Calculations on orthorhombic BaSr₃Pt₅ (Cmcm, orthorhombic) with DFT-r2SCAN yield a cell volume V (36 atoms) of 958.7 Å³.

Calculations on ThGe (Cmcm) with DFT-r2SCAN yield a cell volume V of 436.8 Å³, a number of formula units Z of 8 and a volume per atom of 27.30 Å³.

Calculations on hexagonal Ce₅AgSn₃ (P6₃/mcm, hexagonal) with r²SCAN+rVV10 yield a cell volume V of 523.3 Å³ and a number of atoms in the cell of 18.

Calculations on triclinic Sn₄Pb₄SeSTe₆ (P1̄, triclinic) with DFT-PBEsol yield a cell volume V of 488.5 Å³ and a number of formula units Z of 1.

With OFR2, we obtain for Sr2TaNO3 (Cmcm) a cell volume V of 410.8 Å³ and a number of formula units Z of 4.

With DFT-r2SCAN, we obtain for cubic Laves phase LuCo₂ a cell volume V (24 atoms) of 353.3 Å³.

With optB88-vdW, we obtain for rhombohedral HgIn₄Sb₄S (R3m, rhombohedral) a cell volume V (hexagonal axes, Z = 3) of 1056 Å³ and a volume per atom of 35.20 Å³.

Calculations on cubic antimony trifluoride (Pm3̄m, cubic) with DFT (LDA) yield a cell volume V (Z = 1) of 83.97 Å³ and a volume per atom of 20.99 Å³.

With GFN1-xTB (tight binding), we obtain for orthorhombic Ga₃AlNAs₃ (Pmm2, orthorhombic) a cell volume V (8 atoms) of 160.2 Å³.

With DFT-PBEsol, we obtain for tetragonal FeIr₃ (P4/mmm, tetragonal) a cell volume V (4 atoms) of 53.45 Å³.

Calculations on trigonal BaSr₂F₆ (P3̄m1, trigonal) with DFT-HSE06 yield a cell volume V of 157.9 Å³ and a number of atoms in the cell of 9.

Calculations on monoclinic Sb₂SeS₂ (C2/m, monoclinic) with r²SCAN+rVV10 yield a cell volume V (20 atoms) of 542.0 Å³ and a volume per atom of 27.10 Å³.

Calculations on cubic Zn₃NSb (Pm3̄m, cubic) with PET-OMAD-S (machine-learned potential) yield a cell volume V (5 atoms) of 74.97 Å³.

With DFT-PBEsol, we obtain for YNbO4 (P2/c) a cell volume V of 144.2 Å³, a number of atoms in the cell of 12 and a volume per atom of 12.02 Å³.

With r²SCAN+rVV10, we obtain for cubic aluminum antimonide a cell volume V (Z = 4) of 234.6 Å³ and a volume per atom of 29.32 Å³.

With PET-OMat-S (machine-learned potential), we obtain for tetragonal Ba₃Hf₂Se₇ (I4/mmm, tetragonal) a cell volume V of 731.6 Å³, a number of formula units Z of 2 and a volume per atom of 30.48 Å³.

Calculations on trigonal Ca₃CoNb₂O₉ (P3̄m1, trigonal) with DFT-r2SCAN yield a cell volume V of 184.2 Å³, a number of atoms in the cell of 15 and a volume per atom of 12.28 Å³.

With DFT-PBEsol, we obtain for trigonal Ti₁₀Hg₂PbB₁₆ (P3m1, trigonal) a cell volume V (Z = 1) of 300.4 Å³.

With DFT-HSE06, we obtain for hexagonal In₇Ag (P6̄m2, hexagonal) a cell volume V (8 atoms) of 204.7 Å³.

With MS0, we obtain for trigonal Ti₂RhAl₃ (P3m1, trigonal) a cell volume V (Z = 1) of 95.78 Å³.

With DFT-r2SCAN, we obtain for rhombohedral Ba₆Pt₂AuN (R3, rhombohedral) a cell volume V (hexagonal axes) of 1102 Å³, a number of formula units Z of 3 and a volume per atom of 36.74 Å³.

Calculations on Cd4As2Br3 (Pa-3) with DFT-HSE06 yield a cell volume V (72 atoms) of 2128 Å³ and a volume per atom of 29.56 Å³.

Calculations on rhombohedral Mg₃VNi₄ (R3̄m, rhombohedral) with DFT-r2SCAN yield a cell volume V (hexagonal axes, 24 atoms) of 315.6 Å³ and a volume per atom of 13.15 Å³.

Calculations on zincblende aluminum arsenide (F4̄3m, cubic) with DFT-PBEsol yield a cell volume V (8 atoms) of 182.7 Å³.

With PET-OMAD-S (machine-learned potential), we obtain for MgSiSe3 (R-3) a cell volume V (hexagonal axes, Z = 6) of 627.9 Å³.

With PET-MAD-S 1.6 (machine-learned potential), we obtain for orthorhombic TiWN (Imma, orthorhombic) a cell volume V of 144.4 Å³ and a number of atoms in the cell of 12.

Calculations on tetragonal erbium niobate (I4̄m2, tetragonal) with DFT-PBEsol yield a cell volume V of 172.3 Å³ and a number of formula units Z of 2.

With MACE-MPA-0 (machine-learned potential), we obtain for tetragonal Re₃Mn₃In₂C₂ (P4̄m2, tetragonal) (remark: not the ground state) a cell volume V (Z = 1) of 134.5 Å³.

Calculations on Mn2FeNi2 (C2/m) with MEAM (force field) yield a cell volume V of 117.6 Å³ and a number of atoms in the cell of 10.

With r²SCAN+rVV10, we obtain for C6H3O4N2Cl (P21/c) a cell volume V of 755.2 Å³, a number of atoms in the cell of 64 and a volume per atom of 11.80 Å³.

With DFT-PBEsol, we obtain for orthorhombic Fe₃Ni₂ (Fmmm, orthorhombic) a cell volume V (20 atoms) of 216.5 Å³.

With SevenNet-0 (machine-learned potential), we obtain for orthorhombic TiTa (Cmmm, orthorhombic) a cell volume V (4 atoms) of 70.89 Å³.